{"formula": "amorphous Hf58Si24La18 oxide", "xc": "r2SCAN+rVV10", "remark": "a learned potential made the glass", "density ρ [g/cm³]": 7.173, "Young's modulus (Y) [GPa]": 113.281, "mean cation coordination number": 5.912, "bond length averaged over all bonds [Å]": 2.120, "energy of formation [eV atom⁻¹]": -3.565}
{"formula": "ordered Si0.25Ge0.75C", "sg": "Amm2", "xc": "r²SCAN", "density ρ [g/cm³]": 5.059, "⟨d_NN⟩ [Å]": 1.922, "cell length a [Å]": 3.186, "lattice parameter b [Å]": 7.853, "unit-cell parameter c [Å]": 7.714, "average distance between Si and its 4 nearest neighbours [Å]": 1.904}
{"formula": "amorphous Sn–Ge–Ga–O (21.8 at.% Sn, 10.1 at.% Ge, 1.7 at.% Ga and 66.4 at.% O)", "xc": "r2SCAN+rVV10", "remark": "a learned potential made the glass", "density ρ [g/cm³]": 5.861, "Young's modulus (Y) [GPa]": 98.0, "mean cation coordination number": 5.40, "bond length averaged over all bonds [Å]": 1.993, "energy of formation [eV atom⁻¹]": -1.72}
{"formula": "CaLaNi", "sg": "Cmcm", "xc": "r²SCAN", "density ρ [g/cm³]": 4.46, "formation energy ΔE_cp relative to the most competing phases [meV per atom]": 1, "cohesive energy per atom [eV atom⁻¹]": 3.73, "density of states at the Fermi level [per eV per atom]": 0.85}